Computed values

formula; symmetry; case; theory; remark; result; experiment
MoZr on amorphous Al2O3; -; -; r2SCAN with HSE06 band edges; "a learned potential made the glass; doubtful"; Schottky barrier to the valence band 4.592 eV; -
Ac2H2ClFI2; R3m; 1 + 1 superlattice; r2SCAN+rVV10; -; computed band-gap energy 3.22 eV; -
B4 Mn3; Immm, #71; -; DFT (r2SCAN); -; spin moment per Mn atom 2.45 μB; ordered moment = 2.92 μB (orthorhombic, for Mn, 4.2 K, Mn I site)
Ga2 Mg1 Zn6; Immm, #71; -; r2SCAN+D3(BJ); -; mean atomic volume 15.7 Å³ per atom; -
Ca5 Ge4; C2/m, #12; neutral V_{Ca}, lattice site 2a (0 0 0), μ_Ca at the Ca-rich limit; DFT (r2SCAN); -; ΔEf 0.96 eV; -
Cu1 In1 Pd1 Zn1; F-43m, #216; -; DFT (r2SCAN); -; "interband part of Im ε(ω) at a photon energy of 3 eV 11; interband part of Im ε(ω) at a photon energy of 5 eV 5.6"; -
inverse spinel NiFe2O4; Imma, #74; -; PBE+D3; D3 may have made this false; computed band-gap energy 0.00 eV; -
In1 La3 Se2; Immm, #71; -; r2SCAN+rVV10; -; "unscreened free-carrier plasma energy ħω_p 2.43 eV; lowest principal unscreened plasma frequency 2.15 eV; lowest plasmon frequency 11.36 eV; plasmonic figure of merit −ε′/ε″ at 633 nm 0.10; solar absorptance αs (opaque) 56 %; visible light transmittance of a 10 nm film 51 %"; -
La3 Ni1 Pt2 Sn2 Zn1; Amm2, #38; -; DFT (r2SCAN); -; "interband part of Im ε(ω) at a photon energy of 3 eV 13; interband part of Im ε(ω) at a photon energy of 5 eV 8.0"; -
Ni1 Pd1 Y4; C2/c, #15; -; DFT (r2SCAN); -; formation energy from the elements -0.37 eV atom⁻¹; -
Ba3ScIrO6; R-3c; -; DFT (r2SCAN); -; "pressure derivative of the band gap 22.2 meV/GPa; computed band-gap deformation potential dE_g/d ln V -2.57 eV; computed change in the smallest direct energy gap per unit volumetric strain -2.57 eV; bulk modulus B 116 GPa"; -
Cd2 K3 O6 Sb1; C2/m, #12; Cd_{Sb}, growth conditions giving the lowest defect formation energy; r2SCAN with HSE06 band edges; -; defect formation energy of the -3 charge state for EF at the valence band edge 7.95 eV; -
rutile GeO2; P42/mnm, #136; Ga_{Ge}–N_{O} pair; hybrid DFT (HSE06); shallow levels aren't counted; minimum stable charge -2 e; -
Mg1 O6 Ru1 Sr2; C2/m, #12; -; hybrid DFT (HSE06); -; computed minimum direct energy gap 1.10 eV; -
Bi1 C1 Mg2 Y1; P4/mmm, #123; -; DFT (r2SCAN); -; "electric field gradient Vzz at Y -21.7 ×10²¹ V/m²; EFG asymmetry (Y) 0.00; electric field gradient Vzz at Mg -4.94 ×10²¹ V/m²; EFG asymmetry (Mg) 0.18; absolute value of eQV_zz/h at the magnesium nucleus 23.8 MHz; highest-frequency Mg NQR line 7.08 MHz"; -
Cu2 Na2 S4 Zr1; C2/m, #12; -; DFT (r2SCAN); -; computed band-gap energy 0.11 eV; -
Ba1 Ge2 In2; I4/mmm, #139; -; DFT (r2SCAN); -; formation energy from the elements -0.40 eV atom⁻¹; -
Ga1 Na1 O2; Pna21, #33; -; DFT (r2SCAN); signs depend on the cell's orientation; "linear electro-optic coefficient r33 0.86 pm/V; linear electro-optic coefficient r23 -0.31 pm/V; linear electro-optic coefficient r42 -0.29 pm/V; linear electro-optic coefficient r51 -0.20 pm/V; linear electro-optic coefficient r13 -0.06 pm/V"; -
C1 Co2 La2 Sn2; C2/m, #12; -; DFT (r2SCAN); -; formation energy from the elements -0.48 eV atom⁻¹; -
O12 P3 Ta1 Ti1; R3c, #161; -; r2SCAN shifted to the HSE06 gap; -; "long-wavelength refractive index 1.76; high-frequency dielectric constant 3.10; refractive index n (λ = 589 nm) 1.80; zero-frequency electronic birefringence Δn(0) 0.013; birefringence Δn at 589 nm 0.015; Abbe coefficient 27"; -
CsCl-type TiFe; -; -; Meep, on r2SCAN; -; "wire-grid PER at 248 nm 29.7 dB; transmission of the wire grid at 248 nm 66 %"; -
Ca5V3O13; P63/m; species: O2, start: crystal; r2SCAN+U; the crystal is unstable; energy cost of O2 loss 0.22 eV per molecule; -
Au3 Li1 Lu4; P4/mmm, #123; in the unit cell of Y4Au3Li; DFT (PBEsol); -; density of states within about 0.2 eV of the Fermi energy 0.535 states/eV per atom; -
Sc6CuP2; P-62m; -; DFT (r2SCAN); -; "interband part of Im ε(ω) at a photon energy of 0.5 eV 26; interband part of Im ε(ω) at a photon energy of 0.75 eV 17; interband part of Im ε(ω) at a photon energy of 1 eV 29; interband part of Im ε(ω) at a photon energy of 1.25 eV 23; interband part of Im ε(ω) at a photon energy of 1.5 eV 22; interband part of Im ε(ω) at a photon energy of 2 eV 12"; -